| Crystal | Symmetry | Functional | μ$_p$ at 900 K from AMSET [cm²/Vs] | p-type PF_max (AMSET, 900 K) [μW/(cm K²)] | Seebeck coefficient calculated with AMSET at 900 K and a hole concentration of 10¹⁹ cm⁻³ [uV/K] | Peak p-type ZT at 900 K with an assumed lattice thermal conductivity | μ$_h$ (AMSET, 900 K, second-best axis) [cm²/Vs] | Polar optical phonon scattering rate of holes in the pure crystal at 900 K [per ps] |
|---|---|---|---|---|---|---|---|---|
| AuCuAgY$_3$Te$_6$ | Cm, #8 | AMSET without the carriers' screening of phonons (r²SCAN's bands fitted to HSE06's, with spin-orbit coupling) | 15 | 7.0 | 335 | 0.43 | 11 | 215.7 |